aluminum(100) (Fm-3m) on top of platinum diphosphide (100) (Pa-3) | r²SCAN+rVV10 | shortest interfacial contact distance 2.35 Å | potential step due to the interface dipole -1.02 eV
diplatinum silicide (101) (I4/mmm) on top of cadmium oxide (100) (Fm-3m), lattice match 2 | r²SCAN+rVV10 | shortest interfacial contact distance 2.25 Å | potential step due to the interface dipole 0.614 eV
gold(110) (Fm-3m) on top of Cu2HgSiS4(010) (Pmn21) | r²SCAN+rVV10 | shortest interfacial contact distance 2.44 Å | potential step due to the interface dipole 0.194 eV
cuprous oxide (110) (Pn-3m) on top of indium phosphide (110) (F-43m) | r²SCAN+rVV10 | shortest interfacial contact distance 2.21 Å
indium(110) (I4/mmm) on top of lead iodide (0001) (P63mc) | r²SCAN+rVV10 | shortest interfacial contact distance 3.71 Å | potential step due to the interface dipole 0.111 eV
R3m NiS(11-20) on C2/c Y2SiO5(20-1) | r²SCAN+rVV10 | shortest interfacial contact distance 1.87 Å
P-62m TaN(11-20) on P-4m2 AlInAs2(001) [zincblende (100)] | r²SCAN+rVV10 | shortest interfacial contact distance 2.19 Å
Cmcm YGe3(001) on R-3m RbHoS2(0001) | r²SCAN+rVV10 | shortest interfacial contact distance 3.69 Å | potential step due to the interface dipole 2.26 eV
Co2MnSi(110) (Fm-3m) on top of copper niobium selenide (110) (P-43m) | r²SCAN+rVV10 | shortest interfacial contact distance 2.29 Å | potential step due to the interface dipole 0.61 eV
beryllium telluride (100) (F-43m) on top of InGaAs2(001) (P-4m2) [zincblende (100)], lattice match 4 | r²SCAN+rVV10 | shortest interfacial contact distance 2.27 Å
Fddd RuAl2(111) on Fd-3m C(111) | r²SCAN+rVV10 | shortest interfacial contact distance 1.95 Å
HfW2(110) (Fd-3m) on top of La2TiO5(001) (Pnma) | r²SCAN+rVV10 | shortest interfacial contact distance 2.02 Å | potential step due to the interface dipole 1.99 eV
iridium(111) (Fm-3m) on top of magnesium bismuthate (101) (P42/mnm) | r²SCAN+rVV10 | shortest interfacial contact distance 1.92 Å | potential step due to the interface dipole -0.58 eV
P4/nmm ZrSiS(001) on R3m InSe(0001) | r²SCAN+rVV10 | shortest interfacial contact distance 3.59 Å | potential step due to the interface dipole 0.0270 eV
NdHg(100) (Pm-3m) on top of niobium arsenide (001) (I41md) | r²SCAN+rVV10 | shortest interfacial contact distance 3.07 Å
copper(I) bromide (100) (F-43m) on top of zinc chromite (100) (Fd-3m) | r²SCAN+rVV10 | shortest interfacial contact distance 1.90 Å | potential step due to the interface dipole -0.537 eV